Computed values

cubic MgRh₇ in Fm3̄m, cubic
functional: r2SCAN
field gradient Vzz (Mg): 0.00 ×10²¹ V/m²

cubic Cl₆Cs₂Os in Fm3̄m, cubic
functional: r²SCAN+rVV10
field gradient Vzz (Cs): -1.24 ×10²¹ V/m²
field gradient's asymmetry (Cs): 0.00
quadrupole coupling size (Cs): 0.103 MHz
highest NQR line (Cs): 0.022 MHz
field gradient Vzz (Cl): 17.5 ×10²¹ V/m²
field gradient's asymmetry (Cl): 0.20

orthorhombic Ba₃Eu₃NaO₂₀Si₆ in Ama2, orthorhombic
functional: r2SCAN
field gradient Vzz (Na): -0.73 ×10²¹ V/m²
field gradient's asymmetry (Na): 0.49
quadrupole coupling size (Na): 1.83 MHz
highest NQR line (Na): 0.950 MHz

tetragonal Pd₂Y₇Zn in P4/mbm, tetragonal
functional: r2SCAN
field gradient Vzz (Pd): 8.42 ×10²¹ V/m²
field gradient's asymmetry (Pd): 0.24
quadrupole coupling size (Pd): 134 MHz
highest NQR line (Pd): 39.9 MHz
field gradient Vzz (Zn): 0.13 ×10²¹ V/m²
field gradient's asymmetry (Zn): 0.00

monoclinic BaBr₄InLi in P2₁/m, monoclinic
functional: r²SCAN+rVV10
field gradient Vzz (Li): -0.028 ×10²¹ V/m²
field gradient's asymmetry (Li): 0.89
quadrupole coupling size (Li): 0.027 MHz
highest NQR line (Li): 0.015 MHz
field gradient Vzz (Ba): -7.60 ×10²¹ V/m²
field gradient's asymmetry (Ba): 0.37

cubic B₄Pd₁₂Y in Im3̄, cubic
functional: r2SCAN
field gradient Vzz (Y): 0.00 ×10²¹ V/m²
field gradient Vzz (Pd): -2.70 ×10²¹ V/m²
field gradient's asymmetry (Pd): 0.50
quadrupole coupling size (Pd): 43.0 MHz
highest NQR line (Pd): 12.3 MHz
field gradient Vzz (B): 0.10 ×10²¹ V/m²

monoclinic Ga₂Sc₈Sn in C2/m, monoclinic
functional: r2SCAN
field gradient Vzz (Ga): 3.97 ×10²¹ V/m²
field gradient's asymmetry (Ga): 0.86
quadrupole coupling size (Ga): 16.4 MHz
highest NQR line (Ga): 9.17 MHz
field gradient Vzz (Sn): -3.20 ×10²¹ V/m²
field gradient's asymmetry (Sn): 0.40

SrLa8Ir4 in C2/m
functional: r2SCAN
field gradient Vzz (Sr): -2.11 ×10²¹ V/m²
field gradient's asymmetry (Sr): 0.74
quadrupole coupling size (Sr): 15.6 MHz
highest NQR line (Sr): 2.48 MHz

tetragonal Co₃NiP₄Y₂ in P4̄m2, tetragonal
functional: r2SCAN
field gradient Vzz (Y): -0.38 ×10²¹ V/m²
field gradient's asymmetry (Y): 0.51
field gradient Vzz (Ni): -3.49 ×10²¹ V/m²
field gradient's asymmetry (Ni): 0.00
quadrupole coupling size (Ni): 13.7 MHz
highest NQR line (Ni): 6.83 MHz

monoclinic Mg₂Pd₂Pt₃ in C2/m, monoclinic
functional: r2SCAN
field gradient Vzz (Mg): 0.47 ×10²¹ V/m²
field gradient's asymmetry (Mg): 0.60
quadrupole coupling size (Mg): 2.26 MHz
highest NQR line (Mg): 0.640 MHz
field gradient Vzz (Pd): 4.03 ×10²¹ V/m²
field gradient's asymmetry (Pd): 0.18

trigonal F₆NaTlW in P3̄1c, trigonal
functional: r²SCAN+U
field gradient Vzz (Na): 0.38 ×10²¹ V/m²
field gradient's asymmetry (Na): 0.00
quadrupole coupling size (Na): 0.964 MHz
highest NQR line (Na): 0.482 MHz
field gradient Vzz (Tl): -4.40 ×10²¹ V/m²
field gradient's asymmetry (Tl): 0.00

rhombohedral NbO₃Sr in R3̄c, rhombohedral
functional: r2SCAN
field gradient Vzz (Sr): 1.35 ×10²¹ V/m²
field gradient's asymmetry (Sr): 0.00
quadrupole coupling size (Sr): 9.92 MHz
highest NQR line (Sr): 1.65 MHz
field gradient Vzz (Nb): 0.35 ×10²¹ V/m²
field gradient's asymmetry (Nb): 0.00